Within r2SCAN, Sc2MgIr2 [Immm, no. 71] is found to have a main component Vzz of the EFG tensor at Sc of -3.07 ×10²¹ V/m², a (Vxx − Vyy)/Vzz at the Sc site of 0.26, a Sc NQCC (absolute value) of 16.4 MHz, a maximum scandium nuclear quadrupole resonance (NQR) frequency of 3.48 MHz, a main component Vzz of the EFG tensor at Mg of 3.71 ×10²¹ V/m² and a (Vxx − Vyy)/Vzz at the Mg site of 0.58. Ti2PdCu [Pmmm] was studied in r2SCAN, where its first-neighbor distance r(Ti–Ti) equals 2.63 angstrom, its dNN(Ti–Cu) equals 2.72 angstrom and its dNN(Pd–Cu) equals 2.75 angstrom. Zr2TiAg [P4/mmm, no. 123] was studied in r2SCAN, where its average Bader charge of Zr equals 0.30 e, its average Bader charge of Ti equals 0.42 e and its average Bader charge of Ag equals -1.02 e. Hf2ZrTaN4 [P2/m, no. 10] was studied in r2SCAN, where its 2p-projected electron count per N site in the occupied bands equals 4.1 and its occupied N 2p band centre relative to EF equals -6.04 eV. The (Va_N–P_N) defect complex in wurtzite gallium nitride [P63mc, no. 186] was studied in r2SCAN, where its metastable (+3/+2) CTL above the VBM equals -0.12 eV and its metastable (+2/+1) CTL above the VBM equals -0.14 eV. Within r2SCAN, Ni54Co27Zr19 amorphous alloy (at.%) (remark: a learned potential made the glass; this method failed its lab check) is found to have a lattice thermal conductivity at 300 K of 0.81 W m⁻¹ K⁻¹. Ga2VBr8 [C2/m, no. 12] was studied in r²SCAN+U+rVV10, where its bulk elastic modulus equals 12 GPa. potassium tellurite [P-3, no. 147] was studied in r2SCAN, where its energy separation ΔE to the next valence band equals 0.25 eV.